Calculated properties

Q: What does r²SCAN+rVV10 give for LiAlC in F-43m?
A: The cell volume V is 116.8 Å³ and the number of formula units Z is 4.

Q: What does PET-OMAD-S (machine-learned potential) give for tetragonal Cu2CdGeSe4?
A: The unit cell volume is 361.6 Å³ and the number of atoms in the cell is 16.